DFT results

TiFe₆Co₃ (#65) was studied in GGA-PBE, where its unit cell volume equals 236.4 Å³, its number of formula units Z equals 2 and its volume per atom equals 11.82 Å³.
Within r2SCAN+rVV10, Hg₃BClF₃ (#8) is found to have a unit cell volume of 321.6 Å³ and a number of atoms in the cell of 16.
Within HSE, Li2AgSO4F (P-42m) is found to have a unit cell volume (9 atoms) of 108.3 Å³.
Cu₂ZnSiTe₂S₂ (#42) was studied in r²SCAN, where its unit cell volume equals 705.0 Å³ and its number of formula units Z equals 4.
Within r2SCAN+rVV10, CoMn₂O₄ (#74) is found to have a unit cell volume of 293.2 Å³ and a number of formula units Z of 4.
Within r²SCAN, Sc2FeAl4Sn2 (I4/mmm) is found to have a unit cell volume of 339.4 Å³ and a number of atoms in the cell of 18.
Within LAK, Zr₃AlN (#63) is found to have a unit cell volume of 360.1 Å³ and a number of formula units Z of 4.
HfTiMn₃SiH₃ (#160) was studied in GGA-PBEsol, where its unit cell volume (hexagonal axes) equals 260.3 Å³, its number of formula units Z equals 3 and its volume per atom equals 9.640 Å³.
TiPtS₂Se₂ (#164) was studied in GFN1-xTB (tight binding) (remark: doubtful: it relaxed to a cell whose proportions differ from the given one's by over 8%), where its unit cell volume (6 atoms) equals 106.7 Å³.
Al2Ru (Fm-3m) was studied in MACE-MPA-0 (machine-learned potential), where its unit cell volume equals 202.7 Å³, its number of formula units Z equals 4 and its volume per atom equals 16.89 Å³.
Within r²SCAN, V₂Al₅Ge (#123) is found to have a unit cell volume of 117.0 Å³ and a number of formula units Z of 1.
HfZr₂TiO₈ (#6) was studied in PET-MAD-S 1.6 (machine-learned potential), where its unit cell volume equals 238.5 Å³, its number of formula units Z equals 1 and its volume per atom equals 19.88 Å³.
AlSBr (#31) was studied in r2SCAN+D4, where its unit cell volume (6 atoms) equals 154.8 Å³.
Cd₃SnS₄ (#123) was studied in PET-OMAD-S (machine-learned potential), where its unit cell volume (Z = 1) equals 164.8 Å³.
Within r²SCAN, hcp Cd is found to have a unit cell volume (2 atoms) of 44.24 Å³.
TlIn5S7 (P21/m) was studied in r2SCAN+rVV10, where its unit cell volume (Z = 2) equals 601.6 Å³.
Within r2SCAN+rVV10, Li2AgNpCl8 (P-1) is found to have a unit cell volume of 299.0 Å³ and a number of formula units Z of 1.
Within r2SCAN+rVV10, RbInCl2F2 (P4/mmm) is found to have a unit cell volume of 143.6 Å³ and a number of formula units Z of 1.
GaAl₃N₂Sb₂ (#156) was studied in r2SCAN+SOC, where its unit cell volume equals 144.3 Å³ and its number of atoms in the cell equals 8.
Lu₄AsPSe₃ (#187) was studied in PET-MAD-S 1.6 (machine-learned potential), where its unit cell volume (Z = 1) equals 231.0 Å³.
Within r2SCAN+U+rVV10, BeCrCl4 (I4/mcm) is found to have a unit cell volume (Z = 4) of 645.4 Å³ and a volume per atom of 26.89 Å³.
Within r²SCAN, LuNi₄PbB (#216) is found to have a unit cell volume of 415.2 Å³ and a number of atoms in the cell of 28.
RbCeSe₂ (#166) was studied in r2SCAN+rVV10, where its unit cell volume (hexagonal axes, Z = 3) equals 394.9 Å³.
Within SevenNet-l3i5 (machine-learned potential), AcSeCl (#216) is found to have a unit cell volume of 387.8 Å³, a number of formula units Z of 4 and a volume per atom of 32.32 Å³.
Within HSE06+D3, ReMoVSe₅Te (#8) is found to have a unit cell volume (18 atoms) of 374.8 Å³.
Within GGA-PBEsol, CaSeF (#12) is found to have a unit cell volume of 249.7 Å³ and a number of atoms in the cell of 12.
chalcopyrite CuAlS₂ was studied in PET-OMAD-S (machine-learned potential), where its unit cell volume (Z = 4) equals 288.8 Å³.
B17H17S2 (P-1) was studied in r2SCAN+rVV10, where its unit cell volume equals 682.6 Å³ and its number of atoms in the cell equals 72.
Mg₄GeTeSe₄ (#87) was studied in r²SCAN, where its unit cell volume (20 atoms) equals 439.7 Å³.
TiV₂B₆ (#65) was studied in GGA-PBEsol, where its unit cell volume equals 142.0 Å³ and its number of atoms in the cell equals 18.
Within GGA-PBEsol, MgY₂Ni₉ (#160) is found to have a unit cell volume (hexagonal axes, 36 atoms) of 480.4 Å³.
Pt₅ZnAs (#123) was studied in r²SCAN, where its unit cell volume equals 109.6 Å³ and its number of atoms in the cell equals 7.